First-principles data

According to r2SCAN, NZP-type CaHf₄(PO₄)₆ (at T = 300 K) has a wavenumber below which modes carry 50% of the heat in a polycrystal with 100 nm grains of 54 cm^-1.